DFT results

[r²SCAN shifted to the HSE06 gap with spin–orbit coupling] Bi2CuScS5 (#36): computed excess of the optical onset over the energy gap = 0.21 eV, photon energy hν at the 10 per micron onset of direct absorption = 2.25 eV, α at 589 nm (direct transitions only) = 7.7 per μm, limiting efficiency of a 0.5-micrometre-thick solar cell based on the direct absorption spectrum = 27.4 %
[DFT (r2SCAN)] Zr2NiPdAu2In2 (P-4m2): maximum ρλ over the transport axes = 15.0 ×10⁻¹⁶ Ω m²
[PET-OMAD-S (machine-learned potential)] Nb2MoIr (Fm-3m): bulk modulus K = 233 GPa
[r²SCAN with HSE06 band edges] hexagonal diamond silicon (#194), P substitutional, at the allowed chemical potentials that minimize its formation energy: defect formation energy ΔHD,q (q = +1, EF = EV) = -0.07 eV, defect formation energy ΔHD,q (q = 0, EF = EV) = 0.88 eV
[DFT (r2SCAN)] BaAgGa6 (P4/mmm): computed VBM–CBM gap = 0.00 eV
[DFT (r2SCAN)] Ni2BiS (P4/nmm): atomic volume = 17.2 Å³/atom
[mBJ] LiLa2FeO6 (R-3), +1.5% uniaxial strain along [0001] (remark: not the ground state): net magnetization = 0.30 μB/atom
[r²SCAN+rVV10] amorphous La51Al34Zr15 oxynitride with 16% N (remark: a learned potential made the glass): glass-limit thermal conductivity at 300 K from Cahill's formula = 0.86 W/mK, Cahill–Pohl κ_min in the high-temperature limit = 0.96 W/mK, vL = 5.12 km/s, transverse sound velocity = 2.66 km/s
[r²SCAN+U] Na2CaCoCl6 (#146): E_above_hull = 34 meV/atom, mass per unit volume = 2.49 g/cm3
[DFT (r2SCAN)] Ca3OsN3 (Cmcm): Os-site μ_spin magnitude (incl. SOC) = 0.27 μ_B
[r²SCAN+rVV10] C16H14O5 (#2): energy separation between the two highest valence bands = 0.00 eV
[r²SCAN+rVV10] barium selenide (#160): m*_DOS (electrons) = 1.3 m₀, electron effective density of states (Nc) at 300 K = 3.6e+19 cm⁻³, splitting between the lowest and second-lowest conduction bands = 1.78 eV, effective mass (holes) = 0.63 m₀, DOS effective mass m*_DOS (holes) = 0.79 m₀, VB effective density of states at 300 K = 1.8e+19 cm⁻³